Crystal  Space group  System  Functional  Remark  Result
Zr₂In₉  P3̄m1  -  r2SCAN meta-GGA  -  colour parameter L* 84; a* value -1; b* 3; C* 3
NbPdSi  P6̄2m  -  vdW-DF3-opt2  doubtful: it includes the strain energy of another functional's geometry  enthalpy of formation -0.62 eV atom⁻¹
MgAl₂TeO₆  C2/c  at 600 K  r2SCAN meta-GGA  -  third- to second-order force ratio F3/F2 in percent at classical thermal displacements 20; % of heat-carrying phonon scattering from 4ph processes 8; percentage contribution of tunneling to thermal conductivity 15
TiAl2  Cmmm  -3% biaxial strain in the (100) plane, other dimensions held  HSE03  -  frequency of the lowest Γ-point optical mode (negative values denote imaginary frequencies) 235.0 cm-1
a-Zr-N (35 at.% N, balance Zr)  -  -  r2SCAN meta-GGA  a learned potential made the glass  mass density ρm 6.418 g cm⁻³; mean coordination 10.245; average bond distance 2.850 Å; ΔEf -1.109 eV atom⁻¹
NiAs-type ScTe  P6₃/mmc  -1% biaxial strain in the (11-20) plane  DFT-LDA  doubtful  mean Fermi velocity ⟨vF⟩ 3.173 10⁵ m/s
CsPbNiF6  P312  -  r2SCAN+U  -  Pb spin moment magnitude (with SOC) 0.17 μB; Ni spin moment magnitude (with SOC) 1.78 μB
Ba3B6O11F2  P21  (10-1) surface, ending in O over Ba, O and B, from the bulk band edges  HSE06 hybrid DFT  -  surface IP 6.48 eV
Pt₂Cu₃Zn₃  Pmmm  -  r2SCAN meta-GGA  -  average partial charge on platinum by Bader partitioning -0.88 e; average partial charge on copper by Bader partitioning 0.13 e; average partial charge on zinc by Bader partitioning 0.45 e
LaVO4  P21/c  interstitial La, in the growth that favours it most  r2SCAN with HSE06 band edges  -  defect formation energy E^f for a mid-gap Fermi level 1.48 eV
BaPd₆Sb₄  P6̄m2  neutral antimony vacancy (6-fold site), 33-atom cell, from the pure elements  PET-OMAD-S (machine-learned potential)  -  defect formation energy 1.75 eV
CaPd₄In₆  P6̄m2  -  r2SCAN meta-GGA  -  enthalpy of formation -0.57 eV atom⁻¹
YSiF7  P21  -  r2SCAN meta-GGA  -  powder d_eff 0.17 pm/V; maximum SHG coefficient d for parallel pump and harmonic polarizations 0.35 pm/V; Miller's delta 0.127 pm/V
Rb₂LiBS₃  C2  -  r2SCAN+rVV10  -  me*[010] 1.8 m_e; electron effective mass along a 1.8 m_e; out-of-plane (⊥ ab) electron effective mass m* 14 m_e
Cu₂HfTe₂S  C2/m  nitrogen at the sulfur position, in the growth that favours it most  r2SCAN with HSE06 band edges  -  defect formation energy at the valence band maximum (q = 0) 2.59 eV; defect formation energy at the valence band maximum (q = -1) 2.61 eV
TaPtAl  I4mm  -  r2SCAN meta-GGA  -  nearest-neighbour bond length d(Pt–Al) 2.61 Å; nearest-neighbour bond length d(Ta–Al) 2.80 Å